La2NiGaSe5 in Cmc21 by HSE06 → calculated minimum direct energy gap 0.88 eV